Stillinger-Weber (force field) run on Cd3ZnTe2Se2 (Pm), P1 order with 58% unlike pairs finished: polycrystalline shear wave velocity = 2.107 km/s, Debye temperature ΘD from the average sound velocity = 226.9 K
PBEsol run on copper cobalt germanide Cu₃Co₄Ge₂ (P3̄m1, trigonal) finished: polycrystalline shear wave velocity = 2.737 km/s, Debye temperature ΘD from the average sound velocity = 409.8 K
MACE-MPA-0 (machine-learned potential) run on Rb₃Cr₃Se₅S (Cm, monoclinic) finished: polycrystalline shear wave velocity = 2.285 km/s, Debye temperature ΘD from the average sound velocity = 260.0 K